Simulation summary

formula; space group; functional; direct absorption at 589 nm [per μm]; efficiency of an ideal solar cell 0.5 μm thick by direct absorption [%]
LiInCr₄S₈; F4̄3m; r2SCAN shifted to the HSE06 gap; 2.0; 18.2
Cs₄PbGe₃Cl₁₂; Im3̄m; r2SCAN+rVV10 shifted to the HSE06 gap; 5.5; 29.2
Pr₃Cu₃Sb₄; I4̄3d; r2SCAN shifted to the HSE06 gap; 63; 10.8
KTl2MoF6; Fm-3m; r2SCAN+U shifted to the HSE06 gap; 0.00; 2.3